Calculated properties

Crystal  Symmetry  Method  Formation energy relative to the convex hull [meV/atom]  E_coh [eV per atom]  Density [g/cm³]  expt.
GeSe  R-3m  r2SCAN+rVV10  0.0  3.62  5.30  GeSe (Pnma): cohesive energy 642 kJ/mol (heats of formation); GeSe (orthorhombic, Pnma): density 5.56 g/cm³